Computed values

C2FeO6Rb (R-3); r2SCAN+U; volume 13 Å³ per atom
Ag2TiV3Zr6 (Cmcm); SevenNet-l3i5 (machine-learned potential) (remark: not the ground state); volume 19 Å³ per atom
B6Ca (Pm-3m), electrons; r2SCAN + SOC (remark: The undoped crystal's own electrons and holes change the coefficient by 10 μV/K or more up to 10²⁰ per cm³ at 300 K, up to 10²⁰ at 600 K and up to 10²⁰ at 900 K, and the second set's often at heavier doping and lower temperature too. Those values, of which some even have their sign reversed, hang on the overlap, and on giving electrons and holes the same relaxation time. r2SCAN can close a real gap. HSE06 gives these bands a gap of 0.37 eV); maximum PF/τ at 300 K 5.5 ×10¹⁰ W/(m K² s); maximum PF/τ at 600 K 16 ×10¹⁰ W/(m K² s); maximum PF/τ at 900 K 30 ×10¹⁰ W/(m K² s)
AgF6SrZn (C2/c); r²SCAN; hole effective mass along the a axis 15 mₑ
Ba2O5Sc2 (Ima2); r²SCAN; one-dimensional rms displacement of Ba atoms at 298 K 0.084 Å; one-dimensional rms displacement of Sc atoms at 298 K 0.075 Å; one-dimensional rms displacement of O atoms at 298 K 0.094 Å
monoclinic wolframite-type CuO4W, Cu 2p3/2 core level; HSE06; binding energy below the valence band edge 928.83 eV
wurtzite HgS (P63mc); r2SCAN+rVV10; E_f -0.2 eV per atom [expt.: HgS (P3121): formation enthalpy = -58.16 kJ/mol (298 K, red form)]
Ge3Hf4Mo (I4/mcm); HSE06; volume 18 Å³ per atom